DFT results

Crystal & Symmetry & Theory & Result \\
\hline
monoclinic AsFeZr$_2$ & P2$_1$/m & r2SCAN & cell volume V 145.3 Å³; number of atoms in the cell 8 \\
TaNbC2 & R-3m & PET-OMAD-S (machine-learned potential) & conventional cell volume (hexagonal axes) 131.9 Å³; number of formula units Z 3 \\
C14H32Br6P2Se & P-1 & r²SCAN+rVV10 & volume of the unit cell (Z = 1) 609.4 Å³ \\
Mg2CoMoO6 & R3 & r²SCAN+U & volume of the conventional unit cell (hexagonal axes) 314.7 Å³; number of formula units Z 3; volume per atom 10.49 Å³ \\